First-principles data

formula	space group	system	theory	remark	result
MnPd2Cu	No. 123	-	r2SCAN meta-GGA	-	magnetisation 0.95 T; spin polarisation at Fermi level 0.0 %
AgAlGeS4	No. 82	V_S⁰, 35-site supercell	SCAN+rVV10	-	calculated widest gap near the Fermi level 2.194 eV; calculated gap between filled and empty levels 2.194 eV
BaSrHf2N4	No. 11	-	r2SCAN meta-GGA	-	volume 17.3 Å³/atom
Y4RhZn3	No. 123	-	r2SCAN meta-GGA	metallic, and in good metals electrons carry most of the heat	bulk over shear modulus 2.05; longitudinal sound speed 4.46 km/s; transverse sound speed 2.42 km/s; mean sound speed 2.70 km/s; Debye temperature 288 K; minimum lattice thermal conductivity 0.66 W/(m K)
TiTa2Fe3	No. 123	-	r2SCAN meta-GGA	-	site moments (Ti) -0.67 μB; site moments (Ta) -0.34 μB
scandium sesquiselenide	No. 15	-	r2SCAN meta-GGA	-	highest phonon frequency 314 cm-1; mean phonon frequency 161 cm-1; Debye temperature of the mean phonon frequency 309 K; widest phonon gap 0 cm-1; zero point energy 30.0 meV/atom; isochoric specific heat at 298 K 0.360 J/(g K)
GaRhF6	No. 148	-	r2SCAN meta-GGA	-	electron density of states mass 6.2 m_e; effective density of conduction states at 300 K 3.8e+20 per cm³; distance to the next conduction band 0.43 eV; hole mass 9.5 m_e; hole density of states mass 16 m_e; effective density of valence states at 300 K 1.6e+21 per cm³
CsBaSb	P4/nmm	-	GGA-PBEsol	doubtful	static dielectric constant 9.8
Sn2SeS3	No. 166	-	PBEsol+D3(BJ)	doubtful: it includes the strain energy of another functional's geometry	energy of mixing from SnS2 and SnSe2 in the Fd-3m structure 0.622 meV/atom
Ca2IrO4	No. 123	-	SevenNet-0 (machine-learned potential)	-	shear modulus (Hill average) 27.36 GPa; Young's modulus (Hill average) 72.37 GPa; elastic constant C11 153.2 GPa; elastic constant C12 35.40 GPa; elastic constant C13 25.97 GPa; elastic constant C33 133.0 GPa
Rb3InSb2	Ibam	-	r2SCAN with spin–orbit coupling	-	valence spin splitting 0.00 meV; valence spin splitting coefficient α 0.00 eV Å; conduction spin splitting 0.00 meV; conduction spin splitting coefficient α 0.00 eV Å
V2S3	P-1	-	r2SCAN meta-GGA	without LO-TO splitting	highest zone-center phonon 375 cm-1